Simulation summary

With r²SCAN+U shifted to the HSE06 gap, we obtain for triclinic Sr2LaWO6 [No. 2] a RI at 589 nm (vibration direction 31° from b) of 2.09, a principal index of refraction at λ = 589 nm with vibration direction 31° from c of 2.11 and a principal refractive index at 589 nm (axis close to the bc-plane normal) of 2.18.